Calculated properties

| formula | symmetry | method | result |
|---|---|---|---|
| VP₄O₁₂ | P2₁ | r2SCAN+U | mean V Bader volume 6.8 Å^3; mean P Bader volume 2.9 Å^3; mean O Bader volume 16.4 Å^3 |
| Er3NiGaS7 | P63 | DFT (r2SCAN) | mean Er Bader volume 14.8 Å^3; mean Ni Bader volume 10.3 Å^3; mean Ga Bader volume 11.3 Å^3; mean S Bader volume 24.7 Å^3 |